According to DFT (r2SCAN), Rb2HgAsBr6 (Fm-3m, No. 225) has a net magnetization of 0.00 μ_B/atom. According to DFT (r2SCAN), Th2AmO6 (P-3m1, No. 164) has a net magnetization of 0.00 μ_B/atom. At the v2-sregTM level, Mn3AlTe6 (Pm, No. 6) (pressurized to 4.5 GPa) shows a net magnetization of 0.94 μ_B/atom. At the DFT (r2SCAN) level, Tl2Cu2SnS4 (Ibam, No. 72) shows a net magnetization of 0.00 μ_B/atom. According to r²SCAN+U, Cs2TlMo3F12 (C2/m, No. 12) has a net magnetization of 0.17 μ_B/atom. According to DFT (r2SCAN), Sr2MgAg2 (C2/c, No. 15) has a net magnetization of 0.00 μ_B/atom. At the DFT (r2SCAN) level, Ti2SiC3 (R3m, No. 160) (remark: the magnetic order is undecided) shows a net magnetization of 0.04 μ_B/atom. At the r²SCAN+rVV10 level, NaSbBr4 (C2/c) shows a net magnetization of 0.00 μ_B/atom. At the r²SCAN+rVV10 level, AgAlCr4Te8 (F-43m, No. 216) shows a net magnetization of 0.86 μ_B/atom. According to r²SCAN+U, CaTiW(PO4)3 (Cc) has a net magnetization of 0.06 μ_B/atom. At the DFT (r2SCAN) level, Lu2Co2Zn (Cmmm, No. 65) shows a net magnetization of 0.00 μ_B/atom. According to DFT (r2SCAN), Ta2Co3P (P63/mmc, No. 194) has a net magnetization of 0.13 μ_B/atom. According to DFT (r2SCAN), Y5CoAg4 (P4/mmm, No. 123) has a net magnetization of 0.00 μ_B/atom. According to DFT (r2SCAN), Pb15Zr16O45(TeO3) (P1, No. 1) has a net magnetization of 0.00 μ_B/atom. According to r²SCAN+rVV10, LaAgZnAs2 (P3m1, No. 156) has a net magnetization of 0.00 μ_B/atom. According to rVV10+SOC, RuF2I2 (Cmmm, No. 65) (remark: not the ground state) has a net magnetization of 0.19 μ_B/atom. At the DFT (r2SCAN) level, CaNiGeN (P4/nmm, No. 129) shows a net magnetization of 0.00 μ_B/atom. At the r²SCAN+U level, Sr3Fe2Ge3O12 (Ia-3d, No. 230) shows a net magnetization of 0.00 μ_B/atom. According to r²SCAN+rVV10, Ba2Ni3 (P-3m1, No. 164) has a net magnetization of 0.09 μ_B/atom. According to r²SCAN+U, BaLuCo4O7 (Pna21) has a net magnetization of 0.08 μ_B/atom. According to mTASK, LiNiC2O6 (R-3) has a net magnetization of 0.30 μ_B/atom. According to OFR2, Mn3Si (Fm-3m) has a net magnetization of 0.25 μ_B/atom. At the r²SCAN+U level, Sr3Mn2HfO9 (P-3m1, No. 164) shows a net magnetization of 0.00 μ_B/atom. According to r²SCAN+U, GaCrF5 (Immm, No. 71) has a net magnetization of 0.00 μ_B/atom.